First-principles data

CaMgGa6 [Pmm2]
functional: r2SCAN
elastic constant (C44): 4.5 GPa
elastic constant (C55): 20.3 GPa
elastic constant (C66): 12.5 GPa

LaAu2Al5 [Immm]
functional: r2SCAN
elastic constant (C11): 165 GPa
elastic constant (C12): 71.2 GPa
elastic constant (C13): 61.2 GPa
elastic constant (C22): 169 GPa
elastic constant (C23): 65.5 GPa
elastic constant (C33): 191 GPa

ZnGa3Al2 [P-1]
functional: r2SCAN
elastic constant (C11): 65.2 GPa
elastic constant (C12): 72.5 GPa
elastic constant (C13): 49.1 GPa
elastic constant (C22): 109 GPa
elastic constant (C23): 56.9 GPa
elastic constant (C33): 70.5 GPa

C14H12O5S [P-1]
functional: r2SCAN+rVV10
elastic constant (C11): 20.5 GPa
elastic constant (C12): 7.4 GPa
elastic constant (C13): 7.5 GPa
elastic constant (C22): 20.7 GPa
elastic constant (C23): 2.8 GPa
elastic constant (C33): 28.0 GPa